DFT-r2SCAN predicts that La<sub>2</sub>Pd<sub>4</sub>SbAs<sub>3</sub> (P-4m2) has a Fermi-level DOS including spin-orbit effects of 0.45 per eV per atom.
DFT-r2SCAN predicts that La2TiPt4Ga3 (P-4m2) has a Fermi-level DOS including spin-orbit effects of 0.72 per eV per atom.
DFT-r2SCAN gives BaIrZnIn<sub>2</sub> intermetallic (P4/mmm) a Fermi-level DOS including spin-orbit effects of 0.63 per eV per atom.
DFT-r2SCAN predicts that the hafnium bismuth antimonide Hf<sub>2</sub>BiSb (P4mm) has a Fermi-level DOS including spin-orbit effects of 0.59 per eV per atom.
DFT-r2SCAN gives the hafnium titanium carbide HfTi<sub>2</sub>C (R-3m) a Fermi-level DOS including spin-orbit effects of 0.68 per eV per atom and an atomisation energy per atom including spin-orbit effects of 6.23 eV per atom.
r²SCAN+rVV10 gives Mn<sub>2</sub>Te<sub>2</sub>S (R-3m) a Fermi-level DOS including spin-orbit effects of 0.33 per eV per atom.
DFT-r2SCAN predicts that Ru<sub>3</sub>PtAl<sub>4</sub> intermetallic (Pmmm) has a Fermi-level DOS including spin-orbit effects of 0.52 per eV per atom and an atomisation energy per atom including spin-orbit effects of 5.60 eV per atom.
DFT-r2SCAN predicts that FeIr<sub>5</sub>Al<sub>4</sub> intermetallic (P4/mmm) has a Fermi-level DOS including spin-orbit effects of 0.20 per eV per atom and an atomisation energy per atom including spin-orbit effects of 5.94 eV per atom.
DFT-r2SCAN gives the hafnium aluminum nitride Hf<sub>3</sub>AlN (Cmcm) a Fermi-level DOS including spin-orbit effects of 0.47 per eV per atom and an atomisation energy per atom including spin-orbit effects of 6.34 eV per atom.
DFT-r2SCAN gives TiTa2Nb (F-43m) a Fermi-level DOS including spin-orbit effects of 1.41 per eV per atom and an atomisation energy per atom including spin-orbit effects of 6.46 eV per atom.
r²SCAN+rVV10 gives Ba<sub>6</sub>PtAs<sub>2</sub>N (P2<sub>1</sub>/c) a Fermi-level DOS including spin-orbit effects of 0.10 per eV per atom.
r²SCAN+rVV10 gives the sodium manganese titanium telluride Na<sub>2</sub>Mn<sub>2</sub>TiTe<sub>6</sub> (C2/m) a Fermi-level DOS including spin-orbit effects of 0.35 per eV per atom.
DFT-r2SCAN gives Y2HfIr4Ge3 (P-4m2) a Fermi-level DOS including spin-orbit effects of 0.40 per eV per atom.
DFT-r2SCAN gives Sc2Fe3Sn (P63/mmc) a Fermi-level DOS including spin-orbit effects of 0.36 per eV per atom.
DFT-r2SCAN gives La<sub>2</sub>Ir<sub>4</sub>CuSn<sub>3</sub> intermetallic (P-4m2) a Fermi-level DOS including spin-orbit effects of 0.55 per eV per atom.
DFT-r2SCAN predicts that Sr2SnGe (Amm2) has a Fermi-level DOS including spin-orbit effects of 0.32 per eV per atom.